1. orthorhombic K<sub>3</sub>AgSe [#62]: r2SCAN+rVV10 calculated density 2.41 g/cc, E<sub>compound</sub> − E<sub>competing</sub> phases 190 meV per atom, E<sub>coh</sub> per atom 2.31 eV/atom
2. Tl2CoMnO6 [R3]: r2SCAN+U calculated density 9.07 g/cc, E<sub>compound</sub> − E<sub>competing</sub> phases 36 meV per atom
3. Y5Se6 [C2/m]: r2SCAN meta-GGA calculated density 5.39 g/cc, E<sub>compound</sub> − E<sub>competing</sub> phases -30 meV per atom, E<sub>coh</sub> per atom 5.40 eV/atom, N(E<sub>F</sub>) 0.40 per eV per atom
4. elpasolite Rb<sub>2</sub>NaCrF<sub>6</sub>: r2SCAN+U calculated density 4.04 g/cc, E<sub>compound</sub> − E<sub>competing</sub> phases -57 meV per atom
5. a-PbO–BaO–Bi₂O₃ (52.6 mol% PbO, 42.1 mol% BaO, 5.3 mol% Bi₂O₃): r2SCAN+rVV10 (remark: a learned potential made the glass) mass density (ρ) 6.960 g/cc, elastic modulus (E) 29.4 GPa, mean cation coordination number 4.29, average bond length 2.472 Å, energy of formation -1.85 eV/atom
6. trigonal Zr<sub>6</sub>CN [#163]: r2SCAN meta-GGA calculated density 6.36 g/cc, E<sub>compound</sub> − E<sub>competing</sub> phases 67 meV per atom, E<sub>coh</sub> per atom 6.56 eV/atom, N(E<sub>F</sub>) 0.80 per eV per atom
7. orthorhombic Li<sub>2</sub>NiOsIr<sub>4</sub> [#25]: r2SCAN meta-GGA calculated density 16.26 g/cc, E<sub>compound</sub> − E<sub>competing</sub> phases 78 meV per atom, E<sub>coh</sub> per atom 5.64 eV/atom, N(E<sub>F</sub>) 0.68 per eV per atom
8. triclinic CrV<sub>3</sub>O<sub>6</sub> [#1]: r2SCAN+U calculated density 4.98 g/cc, E<sub>compound</sub> − E<sub>competing</sub> phases 6 meV per atom
9. tetragonal LaAu<sub>3</sub>In<sub>4</sub> [#123]: r2SCAN meta-GGA calculated density 10.35 g/cc, E<sub>compound</sub> − E<sub>competing</sub> phases 2 meV per atom, E<sub>coh</sub> per atom 3.53 eV/atom, N(E<sub>F</sub>) 0.42 per eV per atom
10. tetragonal NiZnAl<sub>4</sub> [#141]: r2SCAN meta-GGA calculated density 4.01 g/cc, E<sub>compound</sub> − E<sub>competing</sub> phases 9 meV per atom, E<sub>coh</sub> per atom 3.68 eV/atom, N(E<sub>F</sub>) 0.30 per eV per atom
11. rhombohedral Ti<sub>2</sub>Cr<sub>3</sub>Fe [#166]: r2SCAN meta-GGA calculated density 6.37 g/cc
12. orthorhombic La<sub>3</sub>Ga<sub>4</sub> [#71]: r2SCAN+rVV10 calculated density 6.36 g/cc, E<sub>compound</sub> − E<sub>competing</sub> phases 1 meV per atom, E<sub>coh</sub> per atom 4.28 eV/atom, N(E<sub>F</sub>) 0.51 per eV per atom
13. rhombohedral Mg<sub>2</sub>ScSbO<sub>6</sub> [#146]: r2SCAN meta-GGA calculated density 4.71 g/cc, E<sub>compound</sub> − E<sub>competing</sub> phases -4 meV per atom, E<sub>coh</sub> per atom 5.45 eV/atom
14. a-Co<sub>60</sub>Fe<sub>29</sub>Nb<sub>11</sub>: r2SCAN meta-GGA (remark: a learned potential made the glass) mass density (ρ) 8.539 g/cc, average coordination number 12.67, average bond length 2.590 Å, energy of formation 0.072 eV/atom
15. HfAl2Ga [F222]: r2SCAN meta-GGA calculated density 7.480 g/cc, average nearest-neighbor distance ⟨d<sub>NN</sub>⟩ 2.754 Å, average distance between Ga and its 12 nearest neighbours 2.882 Å, average distance between Al and its 12 nearest neighbours 2.882 Å
16. orthorhombic AgPdSnS<sub>4</sub> [#74]: r2SCAN meta-GGA calculated density 5.26 g/cc
17. HfWSeTe3 [Pm]: r2SCAN+rVV10 calculated density 8.628 g/cc, average nearest-neighbor distance ⟨d<sub>NN</sub>⟩ 2.687 Å, lattice constant a 6.378 Å, unit-cell parameter b 3.691 Å, cell length c 6.738 Å, ∠(a, c) of the conventional cell 90.77 deg
18. monoclinic V<sub>2</sub>SiB<sub>2</sub>O<sub>10</sub> [#5]: r2SCAN+U calculated density 2.45 g/cc, E<sub>compound</sub> − E<sub>competing</sub> phases 25 meV per atom
19. amorphous La33Ta29Ti20Ge18 oxide: r2SCAN+rVV10 (remark: a learned potential made the glass) mass density (ρ) 6.13 g/cc
20. orthorhombic ScHf<sub>2</sub>N<sub>3</sub> [#71]: r2SCAN meta-GGA calculated density 10.71 g/cc, E<sub>compound</sub> − E<sub>competing</sub> phases -1 meV per atom, E<sub>coh</sub> per atom 7.23 eV/atom, N(E<sub>F</sub>) 0.25 per eV per atom
21. Ca2TaTe4 [Immm]: r2SCAN meta-GGA calculated density 5.38 g/cc, E<sub>compound</sub> − E<sub>competing</sub> phases 156 meV per atom, E<sub>coh</sub> per atom 4.15 eV/atom, N(E<sub>F</sub>) 0.08 per eV per atom
22. amorphous Zr41Ca27Hf23Cu9: r2SCAN meta-GGA (remark: a learned potential made the glass; the alloy has partly unmixed) mass density (ρ) 5.99 g/cc
23. non-crystalline La<sub>0.53</sub>Hf<sub>0.23</sub>Zr<sub>0.17</sub>Si<sub>0.07</sub>O<sub>1.735</sub>: r2SCAN+rVV10 (remark: a learned potential made the glass) mass density (ρ) 6.57 g/cc
24. Mn4PdPt3 [I4/mmm]: BEEF-vdW calculated density 12.51 g/cc, E<sub>compound</sub> − E<sub>competing</sub> phases -4 meV per atom, N(E<sub>F</sub>) 0.13 per eV per atom
25. tetragonal KBa<sub>2</sub>LaF<sub>8</sub> [#139]: r2SCAN meta-GGA calculated density 4.51 g/cc, E<sub>compound</sub> − E<sub>competing</sub> phases 10 meV per atom, E<sub>coh</sub> per atom 5.40 eV/atom
26. schafarzikite-type MgSb<sub>2</sub>O<sub>4</sub>: r2SCAN meta-GGA calculated density 5.11 g/cc, E<sub>compound</sub> − E<sub>competing</sub> phases -54 meV per atom, E<sub>coh</sub> per atom 4.48 eV/atom [experiment: density = 5.09 g/cm³]
27. hexagonal Zr<sub>2</sub>ZnC [#194]: r2SCAN meta-GGA calculated density 6.311 g/cc, average nearest-neighbor distance ⟨d<sub>NN</sub>⟩ 2.477 Å, lattice constant a 3.314 Å, cell length c 14.38 Å, ⟨d<sub>NN</sub>⟩ (Zn site, 12-fold coordination) 3.159 Å
28. tetragonal Mg<sub>3</sub>Ca [#139]: r2SCAN meta-GGA calculated density 1.742 g/cc, average nearest-neighbor distance ⟨d<sub>NN</sub>⟩ 3.334 Å, lattice constant a 4.762 Å, cell length c 19.00 Å, ⟨d<sub>NN</sub>⟩ (Ca site, 14-fold coordination) 3.557 Å
29. tetragonal Mn<sub>2</sub>Ti<sub>3</sub>N<sub>5</sub> [#123]: r2SCAN+U calculated density 5.56 g/cc, E<sub>compound</sub> − E<sub>competing</sub> phases 14 meV per atom, N(E<sub>F</sub>) 0.34 per eV per atom
30. monoclinic Zn<sub>3</sub>TeS<sub>2</sub> [#9]: r2SCAN meta-GGA calculated density 4.82 g/cc, E<sub>compound</sub> − E<sub>competing</sub> phases 42 meV per atom, E<sub>coh</sub> per atom 2.90 eV/atom
31. non-crystalline Si<sub>0.75</sub>Mg<sub>0.25</sub>O<sub>1.75</sub>: r2SCAN+rVV10 (remark: a learned potential made the glass) mass density (ρ) 2.47 g/cc
32. ZrNb5C5 [C2/m]: r2SCAN meta-GGA calculated density 7.47 g/cc, E<sub>compound</sub> − E<sub>competing</sub> phases 49 meV per atom, E<sub>coh</sub> per atom 7.61 eV/atom, N(E<sub>F</sub>) 0.33 per eV per atom